Within r²SCAN+rVV10, the Ba2Al2S5(110) surface (space group C2/c) (S termination above Ba) is found to have an outward shift δz of outer S atoms with respect to mid-slab of -0.20 Å.
Y3AlC3 (space group Pmma) was studied in r²SCAN + SOC (remark: The undoped crystal's own electrons and holes change the coefficient by 10 μV/K or more up to 10²¹ per cm³ at 300 K, up to 10²¹ at 600 K and up to 10²¹ at 900 K, and the second set's often at heavier doping and lower temperature too. Those values, of which some even have their sign reversed, hang on the overlap, and on giving electrons and holes the same relaxation time. r2SCAN can close a real gap. HSE06 gives these bands no gap), where its Seebeck coefficient S_a of the undoped material at room temperature equals 3 μV/K, its Seebeck coefficient S_a of the undoped material at 600 K equals -2 μV/K, its Seebeck coefficient S_a of the undoped material at 900 K equals -10 μV/K, its Seebeck coefficient along b at zero doping and T = 300 K equals -1 μV/K and its Seebeck coefficient along b at zero doping and T = 600 K equals 1 μV/K.
Within DFT-r2SCAN, K2Li2PuS4 (space group C2/m) is found to have an average K Bader charge of 0.82 e, an average Li Bader charge of 0.87 e, an average Pu Bader charge of 1.96 e and an average S Bader charge of -1.34 e.
Within DFT-r2SCAN, Cu4O3 (space group I41/amd) is found to have a formation energy from the elements of -0.6 eV/atom.